DFT results

r2SCAN meta-GGA predicts that Ba₈La [I4/mmm] has a hull distance of 54 meV/atom, an energy of cohesion of 2.19 eV/atom, a total DOS at the Fermi energy of 0.85 per eV per atom, a γ_bare of 18.00 mJ/(mol K²) and a D_calc of 3.64 g/cm^3.
r2SCAN, harmonic predicts that NiMoN₂ [P6₃/mmc] has a r²SCAN minimum phonon frequency (negative if imaginary, otherwise set to 0) of 0 cm⁻¹, a highest phonon frequency calculated with r2SCAN of 682 cm⁻¹, an average phonon frequency (r2SCAN) of 397 cm⁻¹, a r2SCAN ratio of the top to the bottom of the first phonon gap (1 if gapless) of 1.34, a zero-point energy (ZPE) calculated with r2SCAN of 73.9 meV/atom and a r²SCAN-calculated S_vib at 298 K of 63.6 J/(mol K).
r2SCAN meta-GGA gives LN-type ZnSnO₃ a mean atomic volume V_at (T = 300 K) of 11.36 Å³ per atom, a ρ(300 K) of 6.78 g/cm^3, a bulk modulus without zero-point or thermal effects of 193 GPa, a bulk modulus B at 0 K of 188 GPa, a bulk modulus B at room temperature of 185 GPa and a heat capacity C_p at room temperature of 98.5 J/(mol K).
PBEsol+DMFT gives VCo [Pm3̄m] an electronic specific-heat coefficient γ of 25.72 mJ/(mol K²).